Formula & Space group & Theory & Result \\
\hline
Ca$_2$Sn$_2$Te$_3$Se & P4mm, tetragonal & r2SCAN+rVV10 & conventional cell volume 245.5 Å³; number of atoms in the cell 8 \\
cobalt nickel germanide CoNiGe & P6$_3$/mmc, hexagonal & r2SCAN meta-GGA & conventional cell volume 69.06 Å³; number of atoms in the cell 6 \\
Zr-Pt compound ZrPt & Cmcm, orthorhombic & PBE0 & conventional cell volume (Z = 4) 151.7 Å³ \\
(S4N4)(SF2)4 & I-4 & r2SCAN+D4 & conventional cell volume 670.0 Å³; number of formula units Z 2 \\
selenium trioxide (SeO$_3$) & Ama2, orthorhombic & r2SCAN+D3(BJ) & conventional cell volume 228.6 Å³; number of atoms in the cell 16; volume per atom 14.29 Å³ \\
Sc-Zr-In compound ScZrIn & P6$_3$/mmc, hexagonal & r2SCAN meta-GGA & conventional cell volume (6 atoms) 135.3 Å³; volume per atom 22.55 Å³ \\
Cu-Au-Zn compound Cu$_3$Au$_3$Zn$_2$ & Immm, orthorhombic & r2SCAN meta-GGA & conventional cell volume (Z = 2) 229.0 Å³ \\
scandium tin telluride ScSnTe & P4/nmm, tetragonal & DFT-LDA & conventional cell volume (6 atoms) 140.0 Å³; volume per atom 23.34 Å³ \\
V$_6$TeSe & P3, trigonal & PET-OMAD-S (machine-learned potential) & conventional cell volume (24 atoms) 324.9 Å³ \\
Mg$_2$Hg$_4$Te$_5$Se & Cm, monoclinic & HSE06 hybrid DFT & conventional cell volume 805.9 Å³; number of formula units Z 2 \\
titanium chromium manganese oxide Ti$_2$CrMnO$_8$ & Cm, monoclinic & PET-OMat-S (machine-learned potential) & conventional cell volume 284.1 Å³; number of formula units Z 2; volume per atom 11.84 Å³ \\
CsCl-type LiAg & Pm-3m & DFT (PBE) & conventional cell volume (2 atoms) 31.86 Å³ \\
half-Heusler zirconium nickel tin & - & DFT (PBE) & conventional cell volume (12 atoms) 232.7 Å³ \\
Sc7Fe2Se2 & Imm2 & r2SCAN meta-GGA & conventional cell volume 440.2 Å³; number of formula units Z 2 \\
barium hafnium selenide Ba$_3$HfSe$_5$ & C2/c, monoclinic & r2SCAN meta-GGA & conventional cell volume 2288 Å³; number of formula units Z 8 \\
GeSi$_2$ & P$\bar{3}$m1, trigonal & optB88-vdW & conventional cell volume (Z = 2) 129.5 Å³ \\
bismuth gallium nitride BiGaN$_2$ & P3m1, trigonal & DFT-LDA & conventional cell volume (4 atoms) 61.08 Å³; volume per atom 15.27 Å³ \\
D022 vanadium trialuminide & I4/mmm, tetragonal & r2SCAN meta-GGA & conventional cell volume (Z = 2) 115.3 Å³; volume per atom 14.41 Å³ \\
magnesium dimolybdate (MgMo$_2$O$_7$) & P2$_1$/c, monoclinic & HSE06 hybrid DFT & conventional cell volume (40 atoms) 650.0 Å³ \\
CaYbZn2In2 & P-3m1 & r2SCAN meta-GGA & conventional cell volume (Z = 1) 140.2 Å³ \\
TiMo4 & R-3m & DFT (PBEsol) & conventional cell volume (hexagonal axes, 15 atoms) 229.0 Å³; volume per atom 15.27 Å³ \\
niobium tungsten chromium nitride Nb$_2$WCrN$_4$ & Amm2, orthorhombic & PET-OMat-S (machine-learned potential) & conventional cell volume 164.0 Å³; number of atoms in the cell 16 \\
Mn-Fe-Ni compound MnFe$_2$Ni$_3$ & Pmmm, orthorhombic & MEAM (force field) & conventional cell volume 69.41 Å³; number of atoms in the cell 6 \\
Rb$_2$SrSe$_2$O$_8$ & R$\bar{3}$m, rhombohedral & MS1 & conventional cell volume (hexagonal axes, Z = 3) 660.7 Å³ \\
ScVSi$_2$S$_2$ & P4mm, tetragonal & DFT (PBEsol) & conventional cell volume (Z = 1) 89.62 Å³; volume per atom 14.94 Å³ \\
SrLaPSe & R3m, rhombohedral & DFT (PBEsol) & conventional cell volume (hexagonal axes) 340.7 Å³; number of formula units Z 3 \\
calcium hafnium oxide CaHf$_2$O$_5$ & Cmcm, orthorhombic & r2SCAN meta-GGA & conventional cell volume (Z = 4) 462.4 Å³ \\
ReSTe & F-43m & PET-OMat-S (machine-learned potential) & conventional cell volume 1045 Å³; number of formula units Z 16 \\
Ta-Mo compound TaMo$_2$ & P4/mmm, tetragonal & r2SCAN meta-GGA & conventional cell volume 97.81 Å³; number of formula units Z 2 \\
TiNb4O5 & P4/m & r2SCAN+U & conventional cell volume (Z = 3) 367.5 Å³ \\
Mg-Cu-In compound Mg$_3$Cu$_2$In & P4/mmm, tetragonal & r2SCAN meta-GGA & conventional cell volume 106.0 Å³; number of formula units Z 1 \\
lithium thorium zirconium nitride Li$_6$ThZr$_2$N$_6$ & P$\bar{3}$1m, trigonal & r2SCAN meta-GGA & conventional cell volume 165.8 Å³; number of formula units Z 1 \\